First-principles data

At the r2SCAN level, Ga2Cd3Ge3O12 garnet shows a volume of the unit cell of 1822 Å³ and a number of formula units Z of 8. According to r2SCAN, PdScP (F-43m, cubic) has a volume of the unit cell of 212.7 Å³ and a number of formula units Z of 4. At the r2SCAN+rVV10 level, GaAc3N (Pm-3m, cubic) shows a volume of the unit cell of 146.2 Å³ and a number of atoms in the cell of 5. At the PET-MAD-S 1.6 (machine-learned potential) level, WHfLi2Se6 (R3, rhombohedral) shows a volume of the unit cell (hexagonal axes, Z = 3) of 655.7 Å³ and a volume per atom of 21.86 Å³.